First-principles data

Ge₃₁Si (P3m1, #156), carriers: holes | hybrid DFT (HSE06) | minimum effective mass of holes over all directions at the HSE06 level: 0.37 mₑ | largest principal hole effective mass (HSE06): 0.44 mₑ | assured HSE06 hole DOS effective mass: 0.43 mₑ | p-type Fermi surface complexity factor calculated with the HSE06 hybrid functional: 1.2 | assured hole Fermi surface complexity factor (HSE06): 1.2 | minimum vertical separation between the two highest valence bands near the VBM (HSE06): 0.00 eV